Simulation summary

[r2SCAN+rVV10] Ac5NaSe8 [I-4, #82]: elongation of the equilibrium crystal habit = 1.08, Wulff shape flatness = 1, relative area of the most exposed facet family in the Wulff construction = 23 %, mean surface energy of the equilibrium morphology = 0.78 J m⁻², formation energy of a 5 nm nanoparticle = -2.127 eV/atom, Wulff shape sphericity Ψ = 0.96